r2SCAN meta-GGA gives Pd13MgCa2Si2 (I4mm, #107) a cell volume V of 578.2 Å³, a number of formula units Z of 2 and a volume per atom of 16.06 Å³.
r2SCAN meta-GGA predicts that MgZr2CN2 (R3m) has a cell volume V (hexagonal axes) of 232.2 Å³ and a number of formula units Z of 3.
DFT (PBEsol) gives Fe3Ag (Pm-3m) a cell volume V of 50.33 Å³ and a number of formula units Z of 1.
PBE0 gives CuAgAl2Te4 (I-4) a cell volume V of 465.8 Å³ and a number of atoms in the cell of 16.
r2SCAN meta-GGA gives Ti3N2O3 (Cm, #8) a cell volume V (Z = 4) of 366.0 Å³ and a volume per atom of 11.44 Å³.
PET-OMat-S (machine-learned potential) predicts that Zn3Cd3Se3Te2S (Cm, #8) has a cell volume V of 670.9 Å³, a number of atoms in the cell of 24 and a volume per atom of 27.95 Å³.
r2SCAN meta-GGA gives MgCaSiH (Pnma, #62) a cell volume V of 274.1 Å³ and a number of formula units Z of 4.
r2SCAN meta-GGA gives Mg6AuPt (P-6m2, #187) a cell volume V (8 atoms) of 145.5 Å³ and a volume per atom of 18.19 Å³.
r²SCAN+rVV10 gives Ag5SbPON (P1) a cell volume V of 1202 Å³ and a number of formula units Z of 8.
DFT-LDA predicts that Mn6Si (R-3m, #166) has a cell volume V (hexagonal axes, 21 atoms) of 215.8 Å³.
r2SCAN meta-GGA predicts that TiMgBiO5 (P21/c, #14) has a cell volume V of 442.9 Å³ and a number of atoms in the cell of 32.
r2SCAN meta-GGA predicts that Zn3Ni (I4/mmm, #139) has a cell volume V of 201.0 Å³ and a number of formula units Z of 4.
r2SCAN meta-GGA predicts that Nb2CrO3 (P4/mmm, #123) has a cell volume V (Z = 1) of 70.44 Å³.
r²SCAN+SOC gives MgAu3 (I4/mmm, #139) a cell volume V of 137.1 Å³ and a number of formula units Z of 2.
DFT (PBE) gives TiNiY2O6 (P4/mmm, #123) (remark: not the ground state) a cell volume V (10 atoms) of 113.3 Å³.
WC predicts that AgReF6 (R-3, #148) has a cell volume V (hexagonal axes, Z = 3) of 334.2 Å³ and a volume per atom of 13.93 Å³.